DFT results

1. MnRh₄ in I4/m, no. 87: rMS-RPBEl (remark: not the ground state) cell volume 137.0 Å³, number of formula units Z 2
2. C₂₂H₂₅Br₂NO₂S₂Pb in P1̄, no. 2: HSE06+D3(BJ) (remark: doubtful: the cell isn't fully relaxed) cell volume (110 atoms) 1276 Å³, volume per atom 11.60 Å³
3. Al₂N₄SiSr in Pc, no. 7: DFT (r2SCAN) cell volume 195.5 Å³, number of formula units Z 2, volume per atom 12.22 Å³
4. CaO₆SrZr₂ in P4/mmm, no. 123: MACE-MPA-0 (machine-learned potential) cell volume (10 atoms) 145.9 Å³
5. MnScCrTe4 in Imma: r2SCAN+rVV10 cell volume 805.6 Å³, number of atoms in the cell 28
6. cobalt monoboride in Pnma, no. 62: PET-OMat-S (machine-learned potential) cell volume (Z = 4) 62.14 Å³, volume per atom 7.767 Å³
7. NiTa in Cmcm, no. 63: DFT (r2SCAN) cell volume 114.2 Å³, number of atoms in the cell 8, volume per atom 14.28 Å³
8. CrO₃Pm in Pnma, no. 62: DFT (r2SCAN) cell volume 227.6 Å³, number of atoms in the cell 20